DFT results

* C3H5N9 (space group No. 2), -3% biaxial strain in the (001) plane: HSE06+D3 longest N bond length in the first coordination shell 1.439 Å, lattice strain perpendicular to the (001) planes 2.776 %